DFT results

| Compound | Space group | Theory | Néel temperature [K] | MFA critical temperature T_c [K] | Curie-Weiss temperature θ_CW [K] | Bandwidth of spin-wave excitations [meV] | Maximum spin-wave velocity [km s⁻¹] | Spin-wave velocity along the slowest direction [km s⁻¹] |
|---|---|---|---|---|---|---|---|---|
| HfPdF6 | No. 163 | r²SCAN | 15 | 19 | -20 | 5.3 | 3.8 | 3.1 |